Calculated properties

| crystal | space group | case | theory | remark | result |
|---|---|---|---|---|---|
| monoclinic Ti<sub>8</sub>NbBi<sub>2</sub> | C2/m | - | r2SCAN | - | d<sub>NN</sub>(Ti–Ti) 2.71 Å; closest Ti–Nb contact distance 2.82 Å; closest Ti–Bi contact distance 2.89 Å |
| orthorhombic Nb<sub>8</sub>Al | Fmmm | - | r2SCAN | - | mean Bader basin volume V<sub>Bader</sub> of Nb 18.1 Å3; mean Bader basin volume V<sub>Bader</sub> of Al 15.4 Å3 |
| monoclinic YScO<sub>4</sub> | Cm | 6 GPa | HSE06 | without LO-TO splitting | highest optical phonon frequency at Γ 1031 1/cm |
| triclinic La<sub>3</sub>Mo<sub>2</sub>O<sub>10</sub> | P1 | - | r2SCAN+U | without LO-TO splitting | highest optical phonon frequency at Γ 838 1/cm |
| trigonal HfMo<sub>2</sub>C<sub>3</sub> | P-3m1 | - | r2SCAN | - | ρ × λ parallel to the c axis 11.62 10⁻¹⁶ Ω m² |
| orthorhombic KGaH<sub>2</sub> | Pnma | - | r2SCAN | - | mean Bader basin volume V<sub>Bader</sub> of K 22.1 Å3; mean Bader basin volume V<sub>Bader</sub> of Ga 21.2 Å3; mean Bader basin volume V<sub>Bader</sub> of H 13.9 Å3 |
| TbMgAlTe4 | Pnma | (111) surface | r2SCAN+rVV10 | may be polar | γ<sub>surf</sub> 0.6 J m-2 |
| HfZrCoSi2 | I-4m2 | - | LDA | - | average volume per atom 16 Å^3/atom |
| monoclinic In<sub>3</sub>Al<sub>2</sub>Sb<sub>5</sub> | C2/m | - | PBEsol | - | mean density of states in a window of roughly ±0.2 eV centred on E<sub>F</sub> 0.550 states/eV per atom |
| Pt<sub>3</sub>Si(11-1) [C2/m]/MgPSe<sub>3</sub>(0001) [R-3] interface | - | - | r2SCAN+rVV10 with HSE06 band edges | this method failed a lab check: a barrier's change between two metals on one substrate | electron Schottky barrier 1.60 eV; hole Schottky barrier 1.40 eV |
| orthorhombic carbon ditelluride | Pbcn | - | SCAN+rVV10 | - | calculated E<sub>g</sub>^dir 1.121 eV |
| tetragonal Ta<sub>5</sub>Re | P4/mmm | - | SevenNet-l3i5 (machine-learned potential) | - | average volume per atom 18 Å^3/atom |
| Zr10Bi3Sb3 | P-62m | - | r2SCAN | - | volume-normalized absorption cross section of a small nanosphere in water (400–700 nm) 15 μm²/μm³; volume-normalized absorption cross section of a small nanosphere in water (700–1350 nm) 4.8 μm²/μm³ |
| monoclinic Ag<sub>8</sub>Zn<sub>2</sub>Sn | C2/m | - | r2SCAN | - | CIELAB lightness L* 87; a* (CIELAB colour) -1; b* value 0.00; colour coordinate C* (CIELAB) 1 |
| monoclinic NdAlGe<sub>2</sub>O<sub>7</sub> | P2<sub>1</sub>/c | - | r2SCAN | - | hole effective mass along the a axis 1.4 m₀; effective mass of holes in the b direction 3.8 m₀; out-of-plane hole effective mass (⊥ ab) 37 m₀ |
| SeS | C2 | - | r2SCAN and r2SCAN+rVV10 | - | electronic contribution to the dielectric constant 6.38; ionic permittivity 0.15; refr. index 2.53; birefringence 0.715; normal-incidence reflectance below the band gap 0.187; electronic polarisability 8.33 Å³ per formula unit |
| hexagonal Ca<sub>6</sub>FeN<sub>5</sub>(11-22) surface | P6<sub>3</sub>/mcm | N (out of Ca<sub>2</sub>N) termination above N, half a plane of Fe, Ca, 2 Ca, 2 Ca (out of Ca<sub>2</sub>N) and N, from the bulk band edges | r2SCAN | - | surface ionization potential 2.7 eV |
| monoclinic AgCo(SeO<sub>4</sub>)<sub>2</sub> | C2/m | - | r2SCAN+U | - | formation energy relative to the convex hull 4 meV atom⁻¹; theoretical density 4.72 g/cm³ |
| Y2Ir3Ge | P63/mmc | - | r2SCAN | - | worst-axis ρ<sub>0λ</sub> 22.6 ×10⁻¹⁶ Ω m² |
| half-Heusler LiMgBi | F-43m | - | r2SCAN+rVV10 | - | mean Bader basin volume V<sub>Bader</sub> of Li 4.2 Å3; mean Bader basin volume V<sub>Bader</sub> of Mg 8.5 Å3; mean Bader basin volume V<sub>Bader</sub> of Bi 64.2 Å3 |
| orthorhombic FeNiB<sub>2</sub> | Amm2 | - | r2SCAN | - | stiffness coefficient c<sub>44</sub> 162 GPa; stiffness coefficient c<sub>55</sub> 179 GPa; stiffness coefficient c<sub>66</sub> 172 GPa |
| PtGeSeS2 | C2/m | - | r2SCAN+rVV10 | - | formation enthalpy -0.4 eV per atom |
| LiV2Br6 | P-31m | - | r2SCAN+U+rVV10 | - | average volume per atom 25 Å^3/atom |
| NaNbO3 | Pmn21 | - | r2SCAN | - | effective mass of electrons along the crystallographic a axis 0.42 m₀; electron effective mass m<sub>e</sub>* along the c direction 1.0 m₀; electron effective mass along b 1.2 m₀ |
| Sc<sub>3</sub>Ru<sub>2</sub>NiSn<sub>3</sub> | - | slab model of the (10-10) surface, about 13 Å thick, orientation given in the ordered crystal's axes, with hafnium in place of the outermost scandium | r2SCAN | - | workfunction 4.2 eV |
| hexagonal lanthanum indate | P6<sub>3</sub>cm | at a temperature of 300 K | r2SCAN | - | cubic force at classical thermal amplitudes (% of harmonic) 17; 4ph percentage of the scattering rate of heat-carrying modes 6; Wigner coherence term as a percentage of total κ<sub>L</sub> 5 |
| monoclinic LiMnSc<sub>4</sub>S<sub>8</sub> | Cm | - | r2SCAN shifted to the HSE06 gap | - | calculated absorption onset relative to the band gap 0.26 eV; energy at which direct absorption first reaches 10 per micrometre 1.34 eV; direct optical absorption coefficient α at λ = 589 nm 7.4 per μm; photovoltaic efficiency limit of a 0.5 μm film from direct optical transitions 23.5 % |
| tetragonal Nb<sub>2</sub>Pd<sub>9</sub>In | P4/mmm | - | r2SCAN | - | rigidity modulus 74.1 GPa; Young's modulus 197 GPa; Poisson's ratio 0.33; theoretical density 11.2 g/cm³; bulk modulus B 189 GPa; Ranganathan–Ostoja-Starzewski anisotropy index 0.28 |
| monoclinic Cu<sub>2</sub>Tl<sub>2</sub>SiGeSe<sub>8</sub> | C2 | - | SevenNet-0+D3(BJ) (machine-learned potential) | - | average volume per atom 26 Å^3/atom |
| hexagonal NbWSe<sub>4</sub> | P-6m2 | - | r2SCAN+rVV10 | - | N(E<sub>F</sub>) 0.13 per eV per atom |
| tetragonal Th<sub>3</sub>Ni<sub>2</sub>B<sub>2</sub>C<sub>3</sub> | I4/mmm | - | r2SCAN | - | rigidity modulus 84 GPa; Young's modulus 217 GPa |
| cubic Sr<sub>6</sub>Mg<sub>23</sub> | Fm-3m | - | r2SCAN | - | stiffness coefficient c<sub>11</sub> 47.6 GPa; stiffness coefficient c<sub>12</sub> 21.0 GPa; stiffness coefficient c<sub>44</sub> 25.0 GPa |